Computed values

compound, space group, system, method, result
Sn₅MgTe₆(010) surface, "C2/m, no. 12", "top layer Sn₂Te₂, then MgSnTe₂", r2SCAN+rVV10, mean of the two principal surface stresses (tension positive) 0.5 N/m
Mg₅BaP₄, "P3̄m1, no. 164", -, HSE, cell volume per atom 22 Å³/atom
Ga₃Ag₆Sr₂, "R3̄c, no. 167", -, r²SCAN, "bandwidth of hyperbolic dispersion 0.00 eV; mean ε2 over 800–2500 nm (interband only, no Drude term) 48"
CdMg₄S₅, "I4̄m2, no. 119", "Cd-on-S antisite, 4f site at (0, 0.5, 0.05)", DD-RSH-CAM, transition level ε(4+/3+) measured from the VBM 0.62 eV; transition level ε(4+/3+) measured down from the CBM 4.10 eV; transition level ε(3+/2+) measured from the VBM 0.96 eV; transition level ε(3+/2+) measured down from the CBM 3.77 eV; transition level ε(2+/1+) measured from the VBM 2.93 eV; transition level ε(2+/1+) measured down from the CBM 1.80 eV